Calculated properties

Within HSE06, In2ThF6 in P-62m, No. 189 is found to have a theoretical min. direct gap of 3.09 eV, a ρ$_{calc}$ of 5.97 g/cm3 and an energy relative to competing phases of 82 meV/atom.